Compound  Space group  System  Method  Direction-averaged phonon thermal conductivity of the isotopically pure crystal at room temperature from the Boltzmann transport equation with r2SCAN [W/m·K]  4-phonon to total scattering rate ratio for heat-carrying modes (phonon BTE, r2SCAN, 300 K) [%]  Phonon MFP at 50% of cumulative κL at room temperature from the Boltzmann transport equation with r2SCAN [nm]
orthorhombic Mg2HgCdS4  Pmn21  temperature: 300  r2SCAN meta-GGA  2.98  19.2  72.6